* monoclinic sodium lithium gold bromide (NaLiAu2Br4) in P2/m: HSE06 (remark: doubtful: it includes the strain energy of another functional's geometry) mixing energy relative to LiAuBr2 and NaAuBr2 in the R-3m structure 6.715 meV per atom